DFT results

| crystal | symmetry | system | method | remark | result |
|---|---|---|---|---|---|
| BiAg3S3 | P2_1/c, monoclinic | Vac_{Bi}, at the allowed chemical potentials that minimize its formation energy | r2SCAN with HSE06 band edges | further charges may be stable | formation energy in the +1 charge state with the Fermi level at the valence band maximum 0.38 eV; formation energy in the -1 charge state with the Fermi level at the valence band maximum 1.91 eV; formation energy in the -3 charge state with the Fermi level at the valence band maximum 4.63 eV |
| MoMgTeO6 | P2_12_12, orthorhombic | N_{O}, Wyckoff 4c, x = 0.23, y = 0.17, z = 0.21, in the chemical potential limit that most favors the defect | r2SCAN+rVV10 with HSE06 band edges | further charges may be stable | formation energy in the +3 charge state with the Fermi level at the valence band maximum 0.81 eV; formation energy in the +2 charge state with the Fermi level at the valence band maximum 1.89 eV; formation energy in the +1 charge state with the Fermi level at the valence band maximum 2.79 eV; formation energy in the 0 charge state with the Fermi level at the valence band maximum 4.02 eV; formation energy in the -1 charge state with the Fermi level at the valence band maximum 5.41 eV |
| LiCsSO4 | Pnma, orthorhombic | K_{Cs}, at the allowed chemical potentials that minimize its formation energy | r2SCAN with HSE06 band edges | The perfect crystal gains by a distortion that a defect or a carrier set off in another calculation, so it is probably unstable at 0 K, and these numbers are for the undistorted form | formation energy in the 0 charge state with the Fermi level at the valence band maximum 0.34 eV; formation energy in the -1 charge state with the Fermi level at the valence band maximum 7.57 eV |
| V2Mg3O8 | R-3m, rhombohedral | Li_{Mg}, at the allowed chemical potentials that minimize its formation energy | r2SCAN with HSE06 band edges | further charges may be stable | formation energy in the 0 charge state with the Fermi level at the valence band maximum 2.50 eV; formation energy in the -1 charge state with the Fermi level at the valence band maximum 3.52 eV |
| InAsS4 | I-4, tetragonal | Cr_{In}, at the allowed chemical potentials that minimize its formation energy | r2SCAN+rVV10 with HSE06 band edges | further charges may be stable | formation energy in the +3 charge state with the Fermi level at the valence band maximum 0.86 eV; formation energy in the +2 charge state with the Fermi level at the valence band maximum 0.26 eV; formation energy in the +1 charge state with the Fermi level at the valence band maximum 0.32 eV; formation energy in the 0 charge state with the Fermi level at the valence band maximum 1.24 eV; formation energy in the -1 charge state with the Fermi level at the valence band maximum 3.15 eV; formation energy in the -2 charge state with the Fermi level at the valence band maximum 6.17 eV |
| Na2Ca3B5O18S2H2Cl | C2/c, monoclinic | Mg_{Na}, at the allowed chemical potentials that minimize its formation energy | r2SCAN with HSE06 band edges | - | formation energy in the +1 charge state with the Fermi level at the valence band maximum -2.00 eV; formation energy in the 0 charge state with the Fermi level at the valence band maximum 4.42 eV; formation energy in the -1 charge state with the Fermi level at the valence band maximum 11.19 eV |
| K8At5Br3 | R-3m, rhombohedral | Ba_{K}, Wyckoff 6c, x = 0, y = 0, z = 0.26, in the chemical potential limit that most favors the defect | r2SCAN+rVV10 with HSE06 band edges | - | formation energy in the +1 charge state with the Fermi level at the valence band maximum -3.37 eV; formation energy in the 0 charge state with the Fermi level at the valence band maximum 0.49 eV |
| DyRbO2 | R-3m, rhombohedral | Vac_{O}, at the allowed chemical potentials that minimize its formation energy | r2SCAN with HSE06 band edges | further charges may be stable | formation energy in the +2 charge state with the Fermi level at the valence band maximum -4.01 eV; formation energy in the +1 charge state with the Fermi level at the valence band maximum -1.34 eV; formation energy in the 0 charge state with the Fermi level at the valence band maximum 2.87 eV |
| Bi2Se2S | R3m, rhombohedral | Se_{i}, at the allowed chemical potentials that minimize its formation energy | r2SCAN+rVV10 with HSE06 band edges | further charges may be stable | formation energy in the -2 charge state with the Fermi level at the valence band maximum 3.33 eV |
| ordered Ga0.5Al0.5P | R3m, rhombohedral | P_{i}, at the allowed chemical potentials that minimize its formation energy | r2SCAN with HSE06 band edges | - | formation energy in the +3 charge state with the Fermi level at the valence band maximum 2.89 eV; formation energy in the +2 charge state with the Fermi level at the valence band maximum 2.80 eV; formation energy in the +1 charge state with the Fermi level at the valence band maximum 2.86 eV; formation energy in the 0 charge state with the Fermi level at the valence band maximum 3.66 eV; formation energy in the -1 charge state with the Fermi level at the valence band maximum 4.78 eV |
| YAB (YAl3(BO3)4) | R32 | Si on Al's site, in the growth that favours it most | r2SCAN with HSE06 band edges | - | formation energy in the +1 charge state with the Fermi level at the valence band maximum -3.05 eV; formation energy in the 0 charge state with the Fermi level at the valence band maximum 3.21 eV; formation energy in the -1 charge state with the Fermi level at the valence band maximum 10.05 eV |
| SnBa5Te6 | C2/m, monoclinic | Sn_{Te}, 4i, frac. coords. 0.26 0 0.74, growth conditions minimizing the defect's E_form | r2SCAN+rVV10 with HSE06 band edges | further charges may be stable | formation energy in the +2 charge state with the Fermi level at the valence band maximum 0.71 eV; formation energy in the +1 charge state with the Fermi level at the valence band maximum 1.92 eV; formation energy in the 0 charge state with the Fermi level at the valence band maximum 2.96 eV; formation energy in the -1 charge state with the Fermi level at the valence band maximum 4.34 eV; formation energy in the -2 charge state with the Fermi level at the valence band maximum 5.99 eV |
| chalcopyrite GaCuTe2 | - | Mg_{Ga}, at the allowed chemical potentials that minimize its formation energy | r2SCAN+rVV10 with HSE06 band edges | - | formation energy in the 0 charge state with the Fermi level at the valence band maximum 0.63 eV; formation energy in the -1 charge state with the Fermi level at the valence band maximum 0.66 eV |
| Mo2InBi3O12 | C2/c, monoclinic | In_{Bi}, at (0, 0.16, 0.25), Wyckoff 4e, for the growth condition that minimizes the defect's E_f | r2SCAN with HSE06 band edges | - | formation energy in the -1 charge state with the Fermi level at the valence band maximum 4.27 eV; formation energy in the -2 charge state with the Fermi level at the valence band maximum 7.59 eV |
| Au3SbS3 | R3c, rhombohedral | H_{i}, at the allowed chemical potentials that minimize its formation energy | r2SCAN with HSE06 band edges | - | formation energy in the +1 charge state with the Fermi level at the valence band maximum 0.14 eV; formation energy in the 0 charge state with the Fermi level at the valence band maximum 1.60 eV; formation energy in the -1 charge state with the Fermi level at the valence band maximum 3.22 eV |
| Cu2AgAsS4 | I-42m, tetragonal | H_{i}, at the allowed chemical potentials that minimize its formation energy | r2SCAN with HSE06 band edges | further charges may be stable | formation energy in the +1 charge state with the Fermi level at the valence band maximum 1.03 eV; formation energy in the 0 charge state with the Fermi level at the valence band maximum 1.73 eV; formation energy in the -1 charge state with the Fermi level at the valence band maximum 2.36 eV |